Calculated properties

Ge2 Rh1 Y1 Zn1 [I-4m2] / r2SCAN / ħω_p: 3.84 eV / Fermi velocity vF (rms): 5.57 ×10⁵ m/s / electrical resistivity times electron MFP: 19.2 ×10⁻¹⁶ Ω m² / minimum plasma frequency: 3.70 eV / plasma frequency along the direction where it is highest: 4.11 eV / ρ0λ along the best axis: 16.2 ×10⁻¹⁶ Ω m²
Cl6 Cs2 Tc1 Tl1 [Fm-3m] / r2SCAN+rVV10 / energy above the hull (EAH): 75 meV/atom / atomisation energy per atom: 3.46 eV/atom / density: 4.20 g/cm3 / spin-orbit-corrected formation energy per atom: -1.597 eV/atom
Bi2 Sb2 Y5 [Cmce] / r2SCAN+rVV10 / ħω_p: 1.73 eV / Fermi velocity vF (rms): 2.47 ×10⁵ m/s / electrical resistivity times electron MFP: 43.9 ×10⁻¹⁶ Ω m² / minimum plasma frequency: 1.67 eV / plasma frequency along the direction where it is highest: 1.82 eV / ρ0λ along the best axis: 38.8 ×10⁻¹⁶ Ω m²
La3 Np1 O8 [Cmcm] / r2SCAN / net magnetic moment μ: 0.00 μ_B/atom